VSi2C2Sn in P3m1 was studied in DFT-PBE (remark: another spin order may be lower), where its magnetic moment equals 1.44 μB per formula unit. MgGe3P2 in I-4m2 was studied in DFT-r2SCAN, where its magnetic moment equals 0.00 μB/formula unit. Sc2Mn2CoAl in C2/m, monoclinic was studied in mBEEF (remark: another spin order may be lower), where its total magnetization equals 4.73 μB per formula unit. inverse perovskite Sc3AlC was studied in DFT-PBEsol, where its magnetic moment per formula unit equals 0.00 μB. Within DFT-r2SCAN, Li4PdH5 in I4/m, tetragonal is found to have a total magnetic moment per formula unit of 0.00 μB. Ga2Se2S in Imm2 was studied in r2SCAN+D4, where its total spin moment equals 0.00 μB per formula unit. Within DFT-r2SCAN, hexagonal rhenium diboride in P6_3/mmc, hexagonal is found to have a magnetic moment of 0.00 μB/formula unit. CrCoB in Pnma, orthorhombic was studied in DFT-r2SCAN, where its net moment equals 0.00 μB/formula unit.